Computed values

| Compound | Symmetry | Functional | Result |
|---|---|---|---|
| orthorhombic YRhAl | Pnma, orthorhombic | r2SCAN | superconducting pairing gap 0.20 meV; relative spread of SC gap values 42 %; London penetration length 67 nm; coherence length 270 nm; electronic specific heat coefficient γ including electron-phonon enhancement 6.5 mJ/(K² mol of formula units); Fermi-level density of states g(E$_F$) summed over spin 0.60 per eV per atom |
| tetragonal CaPt$_3$P | P4/nmm, tetragonal | PBEsol with spin–orbit coupling | superconducting pairing gap 0.70 meV; relative spread of SC gap values 72 %; London penetration length 77 nm; coherence length 68 nm; electronic specific heat coefficient γ including electron-phonon enhancement 9.7 mJ/(K² mol of formula units); Fermi-level density of states g(E$_F$) summed over spin 0.45 per eV per atom |
| ZrTi3N4 | Pm-3m | r2SCAN | superconducting pairing gap 2.4 meV; relative spread of SC gap values 31 %; London penetration length 36 nm; coherence length 33 nm; electronic specific heat coefficient γ including electron-phonon enhancement 15 mJ/(K² mol of formula units); Fermi-level density of states g(E$_F$) summed over spin 0.42 per eV per atom |
| orthorhombic Zr$_3$GaC | Cmcm, orthorhombic | r2SCAN | superconducting pairing gap 0.10 meV; London penetration length 63 nm; coherence length 550 nm; electronic specific heat coefficient γ including electron-phonon enhancement 11 mJ/(K² mol of formula units); Fermi-level density of states g(E$_F$) summed over spin 0.62 per eV per atom; Drude plasma frequency 3.8 eV |
| Ti2Pd3 | Cmcm | r2SCAN | superconducting pairing gap 0.034 meV; London penetration length 77 nm; coherence length 1300 nm; electronic specific heat coefficient γ including electron-phonon enhancement 11 mJ/(K² mol of formula units); Fermi-level density of states g(E$_F$) summed over spin 0.64 per eV per atom; Drude plasma frequency 3.0 eV |
| tetragonal Pt$_5$SnP | P4/mmm, tetragonal | PBEsol with spin–orbit coupling | superconducting pairing gap 0.045 meV; London penetration length 62 nm; coherence length 1600 nm; electronic specific heat coefficient γ including electron-phonon enhancement 8.4 mJ/(K² mol of formula units); Fermi-level density of states g(E$_F$) summed over spin 0.35 per eV per atom; Drude plasma frequency 3.8 eV |
| monoclinic Nb6C5 | C2/m | r2SCAN | superconducting pairing gap 0.52 meV; relative spread of SC gap values 46 %; London penetration length 66 nm; coherence length 110 nm; electronic specific heat coefficient γ including electron-phonon enhancement 15 mJ/(K² mol of formula units); Fermi-level density of states g(E$_F$) summed over spin 0.37 per eV per atom |
| MoRu7 | P-6m2 | r2SCAN | superconducting pairing gap 0.39 meV; relative spread of SC gap values 45 %; London penetration length 40 nm; coherence length 170 nm; electronic specific heat coefficient γ including electron-phonon enhancement 24 mJ/(K² mol of formula units); Fermi-level density of states g(E$_F$) summed over spin 0.84 per eV per atom |
| Cu3Au-type Pt$_3$Zn | - | r2SCAN | superconducting pairing gap 0.21 meV; relative spread of SC gap values 77 %; London penetration length 37 nm; coherence length 330 nm; electronic specific heat coefficient γ including electron-phonon enhancement 14 mJ/(K² mol of formula units); Fermi-level density of states g(E$_F$) summed over spin 0.94 per eV per atom |
| orthorhombic SrAu$_3$In$_3$ | Pmmn, orthorhombic | PBEsol with spin–orbit coupling | superconducting pairing gap 0.025 meV; London penetration length 54 nm; coherence length 4100 nm; electronic specific heat coefficient γ including electron-phonon enhancement 8.3 mJ/(K² mol of formula units); Fermi-level density of states g(E$_F$) summed over spin 0.36 per eV per atom; Drude plasma frequency 4.4 eV |
| δ-U$_2$Ti | - | PBEsol with spin–orbit coupling | superconducting pairing gap 0.21 meV; relative spread of SC gap values 110 %; London penetration length 74 nm; coherence length 140 nm; electronic specific heat coefficient γ including electron-phonon enhancement 18 mJ/(K² mol of formula units); Fermi-level density of states g(E$_F$) summed over spin 1.58 per eV per atom |
| AlB2-type BaGa$_2$ | - | r2SCAN | superconducting pairing gap 0.12 meV; relative spread of SC gap values 49 %; London penetration length 83 nm; coherence length 450 nm; electronic specific heat coefficient γ including electron-phonon enhancement 6.5 mJ/(K² mol of formula units); Fermi-level density of states g(E$_F$) summed over spin 0.62 per eV per atom |
| Nb5B6 | Cmmm | r2SCAN | superconducting pairing gap 0.016 meV; London penetration length 45 nm; coherence length 6100 nm; electronic specific heat coefficient γ including electron-phonon enhancement 9.3 mJ/(K² mol of formula units); Fermi-level density of states g(E$_F$) summed over spin 0.27 per eV per atom; Drude plasma frequency 5.0 eV |